- AgInSn [P1]: r2SCAN electrons per atom (filled shells, Sn 5s) 1.6, band centre from the Fermi level (filled shells, Sn 5s) -6.93 eV, electrons per atom (filled shells, Sn 5p) 2.5, band centre from the Fermi level (filled shells, Sn 5p) -3.10 eV
- Zn3B7O13F [R3c]: r2SCAN electrons per atom (filled shells, Zn 3d) 10, band centre from the valence band top (filled shells, Zn 3d) -4.06 eV, electrons per atom (filled shells, B 2p) 1.1, band centre from the valence band top (filled shells, B 2p) -5.55 eV, electrons per atom (filled shells, O 2p) 5.0, band centre from the valence band top (filled shells, O 2p) -3.35 eV
- BaCaPt2Zn2 [P-3m1]: r2SCAN electrons per atom (filled shells, Ba 5p) 6.0, band centre from the Fermi level (filled shells, Ba 5p) -13.80 eV, electrons per atom (filled shells, Pt 5d) 9.5, band centre from the Fermi level (filled shells, Pt 5d) -3.00 eV, electrons per atom (filled shells, Zn 3d) 10, band centre from the Fermi level (filled shells, Zn 3d) -7.47 eV
- CsAu(NH3) [C2/c]: r2SCAN electrons per atom (filled shells, Cs 5p) 6.0, band centre from the valence band top (filled shells, Cs 5p) -9.38 eV, electrons per atom (filled shells, Au 5d) 9.9, band centre from the valence band top (filled shells, Au 5d) -2.95 eV, electrons per atom (filled shells, N 2p) 4.4, band centre from the valence band top (filled shells, N 2p) -6.94 eV